Computed values

- Zr4RuRh3 [P4/mmm], 99Ru Mössbauer spectrum: DFT (r2SCAN) isomer shift at Ru nuclei with respect to a metallic Ru absorber -0.04 mm/s, eQV_zz(Ru) 0.08 mm/s, zz component of the Ru electric-field-gradient tensor in its principal axis system 1.06 ×10²¹ V/m², asymmetry parameter η of the Ru EFG tensor 0.00